Computed values

When AuCu3-type YSn₃ is calculated with r²SCAN, the shear modulus is 14.2 GPa, the Young's modulus is 39.6 GPa, the Poisson ratio is 0.40, the density is 7.14 g/cm³, the hydrostatic bulk modulus is 63.0 GPa and the universal anisotropy index is 3.5.

When Nb₄CuP (P4/mcc, no. 124) is calculated with r²SCAN, the shear modulus is 91.7 GPa, the Young's modulus is 238 GPa, the Poisson ratio is 0.30, the density is 8.15 g/cm³, the hydrostatic bulk modulus is 198 GPa and the universal anisotropy index is 0.09.

We ran r²SCAN on Pr₂Ni₂Sn (Immm, no. 71) and found that its shear modulus is 25 GPa and its Young's modulus is 69 GPa.

We ran r²SCAN on Pt9Cu3B5 (P-62m) and found that its shear modulus is 43.6 GPa, its Young's modulus is 124 GPa, its Poisson ratio is 0.42, its density is 15.9 g/cm³, its hydrostatic bulk modulus is 247 GPa and its universal anisotropy index is 0.47.